Calculations on CsRbPdS2 in Imm2 with hybrid DFT (HSE06) yield a cell volume V (10 atoms) of 281.3 Å³. Calculations on RbNb4O6 in P4/mmm with DFT (r2SCAN) yield a cell volume of 143.9 Å³ and a number of atoms in the cell of 11.